First-principles data

AlRh4Mn2Ge (P4/nmm, no. 129), transition: Curie
functional: PBE force theorem
Curie–Weiss temperature from the magnetic force theorem: 611 K
force-theorem magnon bandwidth: 85 meV
spin-wave stiffness D from the magnetic force theorem: 351 meV Å²